Calculated properties

1. Ni2ZnSe4 in No. 141, neutral zinc antisite on the nickel site, 28-atom supercell: r²SCAN density of states N(E) averaged over approximately EF ± 0.4 eV 0.555 states/eV per atom
2. LaPdP in P63/mmc, Ca substituting for La, 1 in 8: WC (remark: doubtful) density of states N(E) averaged over approximately EF ± 0.4 eV 0.241 states/eV per atom
3. PdSrP in No. 187: HSE (remark: doubtful) density of states N(E) averaged over approximately EF ± 0.4 eV 0.299 states/eV per atom
4. Ir2RuNb in No. 123: DFT-LDA density of states N(E) averaged over approximately EF ± 0.4 eV 0.698 states/eV per atom
5. 2H-NbSe2, tungsten on the niobium site, 1/8 substitution: rVV10 density of states N(E) averaged over approximately EF ± 0.4 eV 0.691 states/eV per atom
6. Tl2CuAgCl6 in No. 139: rMS-RPBEl density of states N(E) averaged over approximately EF ± 0.4 eV 0.213 states/eV per atom
7. Ni6HfSb in No. 123: HISS density of states N(E) averaged over approximately EF ± 0.4 eV 0.332 states/eV per atom
8. P in No. 205, at 4.5 GPa: rev-vdW-DF2 (remark: doubtful) density of states N(E) averaged over approximately EF ± 0.4 eV 0.370 states/eV per atom
9. CoNb in No. 51: rVV10 density of states N(E) averaged over approximately EF ± 0.4 eV 1.203 states/eV per atom, frequency of the highest optical mode at Γ in the computed cell 239.1 cm^-1
10. Ni5Pd2Co7 in No. 156: GGA-PBEsol density of states N(E) averaged over approximately EF ± 0.4 eV 1.232 states/eV per atom, spin polarization around the Fermi energy -59.92 %, modulus of rigidity (Hill average) 94.94 GPa, isotropic Young's modulus in the Voigt–Reuss–Hill (VRH) scheme 250.3 GPa, C11 381.6 GPa, C12 173.7 GPa
11. Sn3InLu2O6 in No. 12, (010) in-plane biaxial strain of -3%: r2SCAN+SOC density of states N(E) averaged over approximately EF ± 0.4 eV 0.122 states/eV per atom, mean in-plane normal stress in the tension-positive convention -7.287 GPa
12. A15 Nb3Sn in Pm-3n: DFT-LDA density of states N(E) averaged over approximately EF ± 0.4 eV 1.189 states/eV per atom
13. SrSi2 in No. 164: mBEEF density of states N(E) averaged over approximately EF ± 0.4 eV 0.148 states/eV per atom
14. Al7Cu2Pt5 in No. 65, (001) in-plane biaxial strain of -0.8%: SOGGA density of states N(E) averaged over approximately EF ± 0.4 eV 0.239 states/eV per atom, mean in-plane normal stress in the tension-positive convention -1.565 GPa
15. Co4Fe4SiGe3 in No. 8: HSE density of states N(E) averaged over approximately EF ± 0.4 eV 0.297 states/eV per atom, spin polarization around the Fermi energy -24.36 %, maximum spin magnetic moment on a single atom 2.989 Bohr magnetons
16. Sc2SbS in No. 12: HSE density of states N(E) averaged over approximately EF ± 0.4 eV 0.361 states/eV per atom